compound & space group & theory & result \\
\hline
rhombohedral In₄PAsSb₂ & R3m & LDA & cell volume (hexagonal axes, 24 atoms) 717.7 Å³ \\
SrCrO3 & P4/mmm & r²SCAN+U & volume of the unit cell 111.4 Å³; number of formula units Z 2 \\
Au2NiIn & I4/mmm & SevenNet-l3i5 (machine-learned potential) & unit cell volume (Z = 2) 138.3 Å³ \\
tetragonal Nb₂Tl & I4/mmm & r2SCAN & unit cell volume (6 atoms) 118.1 Å³ \\
orthorhombic Na₄AgAlTe₄ & Pbca & r²SCAN+rVV10 & unit-cell volume 2560 Å³; number of atoms in the cell 80; volume per atom 32.00 Å³ \\
tetragonal Zr₂Fe₅GaB₂ & P4/mbm & r2SCAN & conventional cell volume (Z = 2) 246.2 Å³ \\
rhombohedral TlLaTe₂ & R3̄m & r²SCAN+rVV10 & unit-cell volume (hexagonal axes) 449.9 Å³; number of atoms in the cell 12; volume per atom 37.49 Å³ \\
CaZn2Sn & Fm-3m & BEEF-vdW & cell volume 363.8 Å³; number of formula units Z 4 \\
tetragonal ordered AlP₀.₈As₀.₂ & I4̄ & PBE & volume of the conventional unit cell 427.2 Å³; number of atoms in the cell 20; volume per atom 21.36 Å³ \\
orthorhombic CsRb₄I₅ & Immm & PBEsol & unit cell volume 999.9 Å³; number of formula units Z 2 \\
rhombohedral Li₄CaP₂ & R3̄m & PBEsol & unit-cell volume (hexagonal axes, 21 atoms) 339.6 Å³; volume per atom 16.17 Å³ \\
orthorhombic CoCu₃ & Pmmm & PBE & conventional cell volume (Z = 1) 46.64 Å³; volume per atom 11.66 Å³ \\
YZn5Sb & P4/mmm & PBEsol & cell volume V 136.7 Å³; number of atoms in the cell 7; volume per atom 19.53 Å³ \\
trigonal HfZrNbN₃ & P3m1 & PBEsol & volume of the unit cell (Z = 1) 67.33 Å³ \\
trigonal ordered AlAs₀.₅Sb₀.₅ & P3m1 & r2SCAN & unit cell volume (4 atoms) 104.4 Å³ \\
Cu4Be & I4/m & r2SCAN & unit cell volume (Z = 2) 107.3 Å³; volume per atom 10.73 Å³ \\